Simulation summary

crystal	space group	case	functional	gadolinium isomer shift δIS (rel. to source in SmPd3 matrix) [mm/s]	Gd quadrupole coupling constant [mm/s]	electric field gradient Vzz at Gd [×10²¹ V/m²]	Gd quadrupolar asymmetry parameter ηQ
GdC6N9	Cmcm	155Gd Mössbauer spectrum	r2SCAN	0.58	-6.86	-15.6	0.16